Simulation summary

| compound | space group | method | result |
|---|---|---|---|
| CoFeY | Imma, no. 74 | r2SCAN | cell volume 193.4 Å³; number of formula units Z 4 |
| MgYScAl | F-43m | PBEsol | cell volume (Z = 4) 354.9 Å³ |
| HNaSn | P2$_1$/m, no. 11 | r2SCAN | cell volume (6 atoms) 129.2 Å³; volume per atom 21.54 Å³ |
| InLuNSc$_2$ | P4/mmm, no. 123 | BEEF-vdW | cell volume 94.66 Å³; number of atoms in the cell 5 |
| MoO$_4$Zn | I-4, no. 82 | r²SCAN+U | cell volume 299.6 Å³; number of formula units Z 2 |
| Fe$_2$O$_4$Si | Pnma, no. 62 | RPBE | cell volume (Z = 4) 319.8 Å³ |
| Be$_2$Ir$_3$Si | P-3m1, no. 164 | r2SCAN | cell volume 68.88 Å³; number of atoms in the cell 6; volume per atom 11.48 Å³ |
| CuAl4 | R-3m | vdW-DF2 | cell volume (hexagonal axes) 241.0 Å³; number of atoms in the cell 15 |
| GeIrNa$_4$ | I422, no. 97 | r2SCAN | cell volume 280.3 Å³; number of atoms in the cell 12 |
| Co6Ni3Cu | Amm2 | PBEsol | cell volume (20 atoms) 209.8 Å³ |
| CuI | R3m, no. 160 | LDA | cell volume (hexagonal axes) 623.4 Å³; number of formula units Z 12 |
| cubic CeO$_2$ | - | r2SCAN | cell volume (12 atoms) 160.8 Å³ |